r2SCAN+rVV10 with HSE06 band edges predicts that a Zr-for-Ac substitution in CaAcAgTe3 (P2_1/m) has a 300 K emission peak width (FWHM) for capture of a VBM hole by the 0 charge state of 0.27 eV.
r2SCAN with HSE06 band edges predicts that Na on the Ta site in NaBa3TaO6 (R-3c) has a FWHM at room temperature of the luminescence from electron capture by a centre of charge -3 of 0.49 eV.
r2SCAN with HSE06 band edges gives a Cl-for-O substitution in orthorhombic lanthanum rhodate (8d site (0.2, 0.55, 0.7)) a 300 K emission peak width (FWHM) for capture of a VBM hole by the 0 charge state of 0.29 eV.
r2SCAN with HSE06 band edges gives Ba on the Zr site in Ba2Zr7O16 (R-3) (Wyckoff site 18f, x = 0.0, y = 0.37, z = 0.88) (remark: further charges may be stable) a FWHM at room temperature of the luminescence from electron capture by a centre of charge -1 of 0.75 eV.
r2SCAN with HSE06 band edges gives a W-for-Nb substitution in barium zinc niobate (P-3m1) (remark: further charges may be stable) a 300 K emission peak width (FWHM) for capture of a VBM hole by the 0 charge state of 0.64 eV.
r2SCAN with HSE06 band edges predicts that a N-for-O substitution in NaTa3O8 (Ibam) (Wyckoff site 16k, x = 0.19, y = 0.36, z = 0.3) (remark: further charges may be stable) has a FWHM at room temperature of the luminescence from electron capture by a centre of charge 0 of 0.65 eV.
r2SCAN+rVV10 with HSE06 band edges predicts that a S vacancy in CsSmSiS4 (P2_12_12_1) (Wyckoff site 4a, x = 0.11, y = 0.25, z = 0.85) has a FWHM at room temperature of the luminescence from electron capture by a centre of charge +1 of 0.57 eV.
r2SCAN with HSE06 band edges gives V vacancy in half-Heusler VRuSb (F-43m) a 300 K emission peak width (FWHM) for capture of a VBM hole by the -3 charge state of 0.21 eV.